Calculated properties

Na2Ca3H2(PO4)2 [No. 14] by DFT-r2SCAN => formation energy -2.4 eV per atom
VSn3S3Se5 [No. 6] by HSE06+D3(BJ) (remark: doubtful: it includes the strain energy of another functional's geometry) => formation energy -0.5 eV per atom